{"compound": "RbKH₂F₄", "space_group": "I422", "system": "under 8 GPa pressure", "method": "PBE0", "calculated band gap [eV]": 10.6}
{"compound": "BiRb", "space_group": "P2₁/c", "method": "r2SCAN+rVV10 shifted to the HSE06 gap", "calculated onset above band gap [eV]": 0.07, "direct absorption at 589 nm [per μm]": 36, "efficiency of an ideal solar cell 0.5 μm thick by direct absorption [%]": 25.7}
{"compound": "CoBO3", "space_group": "R-3c", "system": "interstitial H, in equilibrium with the phases into which the crystal would decompose", "method": "r2SCAN with HSE06 band edges", "formation energy with Fermi level in mid gap [eV]": 1.47}
{"compound": "Ni₃Co₄Ag", "space_group": "P3m1", "system": "(0001)-plane biaxial strain: -1.5%", "method": "EAM (force field)", "energy relative to the unstrained cell [meV/atom]": 5.219, "mean in-plane stress, positive in tension [GPa]": -4.871}
{"compound": "AuS", "space_group": "C2/m", "method": "r2SCAN+rVV10", "elastic constant (C46) [GPa]": 2.2}
{"compound": "NbPtSi", "space_group": "Pnma", "system": "(001) surface, 3.7 Å film", "method": "PBEsol", "calculated band gap [eV]": 0.0}
{"compound": "ScGdO₃", "space_group": "P6₃/mmc", "method": "r2SCAN", "field gradient Vzz (Gd) [×10²¹ V/m²]": 24.8, "field gradient's asymmetry (Gd)": 0.00, "quadrupole coupling size (Gd) [MHz]": 762, "highest NQR line (Gd) [MHz]": 381, "field gradient Vzz (Sc) [×10²¹ V/m²]": -6.78, "field gradient's asymmetry (Sc)": 0.00}
{"compound": "Ba2AgSbO6", "space_group": "I4/m", "system": "at 300 K", "method": "r2SCAN", "median speed (heat carriers along the best direction) [km/s]": 2.1, "median lifetime (heat carriers along the best direction) [ps]": 3.6}
{"compound": "YCr2Ga2", "space_group": "I4/mmm", "method": "mBEEF", "remark": "doubtful: it includes the strain energy of another functional's geometry", "energy of formation [eV per atom]": -0.3}
{"compound": "C2H6K3O8P", "space_group": "P-1", "system": "(1-10) surface, ending in H (out of HO) over half a plane of H2O2, O (out of HO), H (out of HO), K, half a plane of H2O2, KH, O (out of HO) and O, from the bulk band edges", "method": "r2SCAN+rVV10", "surface electron affinity [eV]": 0.1}
{"compound": "Ca2InIrO6", "space_group": "P21/c", "method": "r2SCAN", "electrons per atom (filled shells, In 5s)": 0.5, "band centre from the valence band top (filled shells, In 5s) [eV]": -6.64, "electrons per atom (filled shells, In 5p)": 0.7, "band centre from the valence band top (filled shells, In 5p) [eV]": -4.90, "electrons per atom (filled shells, Ir 5d)": 6.3, "band centre from the valence band top (filled shells, Ir 5d) [eV]": -4.55}
{"compound": "LaFe2AsN", "space_group": "Cmcm", "system": "neutral La vacancy, La-rich", "method": "r2SCAN", "unrelaxed formation energy [eV]": 4.52, "change of net moment [μB]": 0.0}
{"compound": "SrSF", "space_group": "Cmce", "method": "r2SCAN", "rms displacement along one axis at 298 K (Sr) [Å]": 0.093, "rms displacement along one axis at 298 K (S) [Å]": 0.104, "rms displacement along one axis at 298 K (F) [Å]": 0.108}
{"compound": "NbAu₃Te₄", "space_group": "P-43m", "method": "r2SCAN+rVV10 and r2SCAN", "hole Frohlich coupling": 0.173, "hole polaron binding [meV]": 1.9, "hole polaron mass [m_e]": 0.44, "mean longitudinal polar phonon [meV]": 11}
{"compound": "GaBi₂AgO₅", "space_group": "P4/nmm", "method": "r2SCAN+rVV10", "volume [Å³ per atom]": 15}
{"compound": "Cu5Ga", "space_group": "C2/m", "method": "r2SCAN", "width of hyperbolic range [eV]": 0.00, "mean interband ε2 from 800 to 2500 nm": 15}